DFT results

Within PBEsol with spin–orbit coupling, Ge5Te6 (R-3m) is found to have a superconducting gap parameter Δ of 0.31 meV, a relative spread of the superconducting gap of 42 %, a London penetration depth λL of 70 nm, a SC coherence length (ξ) of 200 nm, a γ (with electron-phonon mass enhancement) of 24 mJ/(K² mol of formula units) and a D(EF) including both spins of 0.55 per eV per atom.
Heusler ScPd2In (Fm-3m) was studied in DFT-r2SCAN, where its superconducting gap parameter Δ equals 0.058 meV, its London penetration depth λL equals 40 nm, its SC coherence length (ξ) equals 1700 nm, its γ (with electron-phonon mass enhancement) equals 6.5 mJ/(K² mol of formula units), its D(EF) including both spins equals 0.48 per eV per atom and its unscreened plasma energy ħω_pl equals 5.9 eV.
Within DFT-r2SCAN, Pt2Sr (#227) is found to have a superconducting gap parameter Δ of 0.18 meV, a relative spread of the superconducting gap of 68 %, a London penetration depth λL of 54 nm, a SC coherence length (ξ) of 350 nm, a γ (with electron-phonon mass enhancement) of 7.8 mJ/(K² mol of formula units) and a D(EF) including both spins of 0.72 per eV per atom.
ZnZr3O (#63) was studied in DFT-r2SCAN, where its superconducting gap parameter Δ equals 0.20 meV, its relative spread of the superconducting gap equals 30 %, its London penetration depth λL equals 70 nm, its SC coherence length (ξ) equals 250 nm, its γ (with electron-phonon mass enhancement) equals 11 mJ/(K² mol of formula units) and its D(EF) including both spins equals 0.60 per eV per atom.
Rh2YGe2 (#139) was studied in DFT-r2SCAN, where its superconducting gap parameter Δ equals 0.065 meV, its London penetration depth λL equals 57 nm, its SC coherence length (ξ) equals 1000 nm, its γ (with electron-phonon mass enhancement) equals 9.4 mJ/(K² mol of formula units), its D(EF) including both spins equals 0.56 per eV per atom and its unscreened plasma energy ħω_pl equals 4.1 eV.
Nb10Si6C (#162) was studied in DFT-r2SCAN, where its superconducting gap parameter Δ equals 0.20 meV, its relative spread of the superconducting gap equals 31 %, its London penetration depth λL equals 71 nm, its SC coherence length (ξ) equals 260 nm, its γ (with electron-phonon mass enhancement) equals 29 mJ/(K² mol of formula units) and its D(EF) including both spins equals 0.49 per eV per atom.
PdLa (#63) was studied in DFT-r2SCAN, where its superconducting gap parameter Δ equals 0.058 meV, its London penetration depth λL equals 49 nm, its SC coherence length (ξ) equals 1400 nm, its γ (with electron-phonon mass enhancement) equals 4.8 mJ/(K² mol of formula units), its D(EF) including both spins equals 0.69 per eV per atom and its unscreened plasma energy ħω_pl equals 4.8 eV.
Sn2Zn2Ba (#129) was studied in PBEsol with spin–orbit coupling, where its superconducting gap parameter Δ equals 0.035 meV, its London penetration depth λL equals 52 nm, its SC coherence length (ξ) equals 3500 nm, its γ (with electron-phonon mass enhancement) equals 4.7 mJ/(K² mol of formula units), its D(EF) including both spins equals 0.28 per eV per atom and its unscreened plasma energy ħω_pl equals 4.5 eV.
BaPtAs2 (Cmcm) was studied in PBEsol with spin–orbit coupling, where its superconducting gap parameter Δ equals 0.14 meV, its relative spread of the superconducting gap equals 66 %, its London penetration depth λL equals 66 nm, its SC coherence length (ξ) equals 570 nm, its γ (with electron-phonon mass enhancement) equals 4.7 mJ/(K² mol of formula units) and its D(EF) including both spins equals 0.33 per eV per atom.